r²SCAN predicts that CFeInMn2 (P4/mmm) has an E above hull of 27 meV atom⁻¹, a cohesive energy (E_coh) of 4.27 eV/atom, a density of states at the Fermi energy of 0.22 per eV per atom, a Sommerfeld parameter γ from the bare DOS at E_F of 2.55 mJ/(mol K²) and a crystallographic density D_x of 7.43 g/cm³.
PBEsol+DMFT gives Pd9V7 (I4/mmm) a Sommerfeld coefficient γ of 67.92 mJ/(mol K²).
PBEsol+DMFT predicts that Fe2Ru9Ag (P4/mmm) has a Sommerfeld coefficient γ of 54.66 mJ/(mol K²).
r²SCAN gives AgPSe (Pnma) an E above hull of 62 meV atom⁻¹, a cohesive energy (E_coh) of 3.01 eV/atom, a density of states at the Fermi energy of 0.14 per eV per atom, a Sommerfeld parameter γ from the bare DOS at E_F of 0.96 mJ/(mol K²) and a crystallographic density D_x of 5.29 g/cm³.
r2SCAN, quasi-harmonic to first order, at constant pressure, with the electrons' part, if any gives InNa3O3 (P21/c) a r2SCAN-calculated heat capacity Cp at room temperature of 154.0 J/(mol K).
PBEsol+DMFT predicts that CoPdRu2 (P4/mmm) has a Sommerfeld coefficient γ of 28.788 mJ/(mol K²).
PBEsol+DMFT predicts that ScV2 (I4/mmm) has a Sommerfeld coefficient γ of 9.159 mJ/(mol K²).
Experiment gives HfO2 (phase not stated) a heat capacity of 60.25 J/(mol K) (298.15 K). r2SCAN, quasi-harmonic to first order, at constant pressure, with the electrons' part, if any gives anatase HfO2 (I41/amd) a r2SCAN-calculated heat capacity Cp at room temperature of 57.6 J/(mol K).
PBEsol+DMFT gives TiVP (P-62m) a Sommerfeld coefficient γ of 12.576 mJ/(mol K²).
r²SCAN gives Al4Ba7Ge9 (Fmm2) an E above hull of 2 meV atom⁻¹, a cohesive energy (E_coh) of 3.80 eV/atom, a density of states at the Fermi energy of 0.37 per eV per atom, a Sommerfeld parameter γ from the bare DOS at E_F of 17.2 mJ/(mol K²) and a crystallographic density D_x of 4.91 g/cm³.
r²SCAN gives Ag6F12Re (R-3) an E above hull of 71 meV atom⁻¹, a cohesive energy (E_coh) of 3.41 eV/atom, a density of states at the Fermi energy of 0.39 per eV per atom, a Sommerfeld parameter γ from the bare DOS at E_F of 17.3 mJ/(mol K²), a crystallographic density D_x of 6.02 g/cm³ and a formation energy per atom including spin-orbit coupling of -1.554 eV/atom.
r²SCAN predicts that NaBiCu2F8 (I422) has a C_V,m at 50 K of 60 J/(mol K), a C_V,m at 100 K of 142 J/(mol K), a C_V,m at 200 K of 228 J/(mol K), a C_V,m at 298 K of 262 J/(mol K), a C_V,m at 600 K of 289 J/(mol K) and a C_V,m at 1000 K of 295 J/(mol K).
PBEsol gives O8PbSi2Sn (P2/m) a lowest optical phonon frequency at Γ (imaginary shown as negative) of 98.08 cm-1, an average linear CTE at room temperature of 4.813 ×10⁻⁶ K⁻¹, a thermodynamic Grüneisen parameter γ_th at room temperature of 1.108, a C_P(T = 300 K) of 213.0 J/(mol K) and an entropy S at T = 298.15 K of 198.1 J/(mol K).
r²SCAN gives Ca2Pd2Zn (Immm) an E above hull of 0.0 meV atom⁻¹, a cohesive energy (E_coh) of 3.47 eV/atom, a density of states at the Fermi energy of 0.40 per eV per atom, a Sommerfeld parameter γ from the bare DOS at E_F of 4.75 mJ/(mol K²) and a crystallographic density D_x of 5.61 g/cm³.
In experiments on Al3Ti (γ, I4/mmm), the standard entropy is 94.6 J/(mol K) (298 K). In experiments on Al3Ti (I4/mmm), the linear thermal expansion coefficient is 10.65 10⁻⁶/K (293 to 1143 K) and the heat capacity is 98.38 J/(mol K) (298 K). PET-OMAD-S (machine-learned potential) predicts that cubic Al3Ti has a lowest optical phonon frequency at Γ (imaginary shown as negative) of 250.1 cm-1, an average linear CTE at room temperature of 10.66 ×10⁻⁶ K⁻¹, a thermodynamic Grüneisen parameter γ_th at room temperature of 1.306, a C_P(T = 300 K) of 89.88 J/(mol K) and an entropy S at T = 298.15 K of 95.24 J/(mol K).
r²SCAN gives MgNSc2Ti (P4/mmm) an E above hull of 62 meV atom⁻¹, a cohesive energy (E_coh) of 4.68 eV/atom, a density of states at the Fermi energy of 0.58 per eV per atom, a Sommerfeld parameter γ from the bare DOS at E_F of 6.80 mJ/(mol K²) and a crystallographic density D_x of 3.44 g/cm³.
r2SCAN+U predicts that Na2NiO4Tl (P2/m) has an E above hull of 92 meV atom⁻¹, a density of states at the Fermi energy of 0.03 per eV per atom, a Sommerfeld parameter γ from the bare DOS at E_F of 0.64 mJ/(mol K²), a crystallographic density D_x of 6.60 g/cm³ and a formation energy per atom including spin-orbit coupling of -1.221 eV/atom.
r2SCAN+rVV10 predicts that BrTe2U (C2/m) has an E above hull of 145 meV atom⁻¹, a cohesive energy (E_coh) of 4.11 eV/atom, a density of states at the Fermi energy of 0.34 per eV per atom, a Sommerfeld parameter γ from the bare DOS at E_F of 3.24 mJ/(mol K²), a crystallographic density D_x of 7.30 g/cm³ and a formation energy per atom including spin-orbit coupling of -1.003 eV/atom.
r²SCAN predicts that La2Mg4PdRh (Amm2) has an E above hull of 0.0 meV atom⁻¹, a cohesive energy (E_coh) of 3.54 eV/atom, a density of states at the Fermi energy of 0.60 per eV per atom, a Sommerfeld parameter γ from the bare DOS at E_F of 11.36 mJ/(mol K²) and a crystallographic density D_x of 5.18 g/cm³.
Experiment gives B5Gd2 (P21/c) a density of 6.74 g/cm³ (monoclinic). r²SCAN gives B5Gd2 (P21/c) an E above hull of 0.0 meV atom⁻¹, a cohesive energy (E_coh) of 6.20 eV/atom, a density of states at the Fermi energy of 0.16 per eV per atom, a Sommerfeld parameter γ from the bare DOS at E_F of 2.66 mJ/(mol K²) and a crystallographic density D_x of 6.84 g/cm³.
PBEsol+DMFT predicts that kappa-AlCCo3 has a Sommerfeld coefficient γ of 8.275 mJ/(mol K²).
PBEsol+DMFT gives NiAuSn (I4/mmm) a Sommerfeld coefficient γ of 6.198 mJ/(mol K²).
r²SCAN predicts that B2 RuSc (Pm-3m) has a C_V,m at 50 K of 11.6 J/(mol K), a C_V,m at 100 K of 30.4 J/(mol K), a C_V,m at 200 K of 43.4 J/(mol K), a C_V,m at 298 K of 46.8 J/(mol K), a C_V,m at 600 K of 49.0 J/(mol K) and a C_V,m at 1000 K of 49.6 J/(mol K).
PBEsol+DMFT gives Sc2Ru3Co (R-3m) (+1% uniaxial strain along [0001]) a Sommerfeld coefficient γ of 15.810 mJ/(mol K²).
r²SCAN gives MgMoRh2 (P4/mmm) a lowest optical phonon frequency at Γ (imaginary shown as negative) of 134.8 cm-1, an average linear CTE at room temperature of 11.68 ×10⁻⁶ K⁻¹, a thermodynamic Grüneisen parameter γ_th at room temperature of 2.321, a C_P(T = 300 K) of 96.16 J/(mol K) and an entropy S at T = 298.15 K of 122.00 J/(mol K).
PBEsol+DMFT gives FeGa3Mg2 (Cmcm) a Sommerfeld coefficient γ of 22.980 mJ/(mol K²).
r²SCAN predicts that Ca3HfRh4 (P4/mmm) has an E above hull of 61 meV atom⁻¹, a cohesive energy (E_coh) of 4.82 eV/atom, a density of states at the Fermi energy of 0.40 per eV per atom, a Sommerfeld parameter γ from the bare DOS at E_F of 7.52 mJ/(mol K²), a crystallographic density D_x of 7.79 g/cm³ and a formation energy per atom including spin-orbit coupling of -0.524 eV/atom.
PBEsol+DMFT predicts that TaTi2Zn (P4/mmm) has a Sommerfeld coefficient γ of 14.316 mJ/(mol K²).
r²SCAN gives LiO5TeV (P212121) a C_V,m at 50 K of 24.8 J/(mol K), a C_V,m at 100 K of 64.0 J/(mol K), a C_V,m at 200 K of 118.4 J/(mol K), a C_V,m at 298 K of 148.0 J/(mol K), a C_V,m at 600 K of 182.4 J/(mol K) and a C_V,m at 1000 K of 192.8 J/(mol K).
r²SCAN gives Cu4Al:Zn (1 Zn_Al per 4 Al sites) a relative formation volume ΔV_f/V_elements of -0.744 %, a formation energy of -0.0886 eV/atom and an energy relative to competing phases of 0.044 eV/atom.
r²SCAN predicts that monoclinic P4Ru has a C_V,m at 50 K of 8.0 J/(mol K), a C_V,m at 100 K of 36.0 J/(mol K), a C_V,m at 200 K of 80.0 J/(mol K), a C_V,m at 298 K of 100.0 J/(mol K), a C_V,m at 600 K of 117.5 J/(mol K) and a C_V,m at 1000 K of 122.0 J/(mol K).
r²SCAN predicts that Ca3O6U (P21/c) has a lattice vibrational entropy at 50 K of 16 J/(mol K), a lattice vibrational entropy at 100 K of 58 J/(mol K), a lattice vibrational entropy at 200 K of 149 J/(mol K), a lattice vibrational entropy at 298 K of 224 J/(mol K), a lattice vibrational entropy at 600 K of 380 J/(mol K) and a lattice vibrational entropy at 1000 K of 503 J/(mol K).